DFT results

HSE06 predicts that monoclinic beryllium vanadium oxide (BeV<sub>2</sub>O<sub>6</sub>) (space group P2) has a volume of 15.2 Å^3/atom.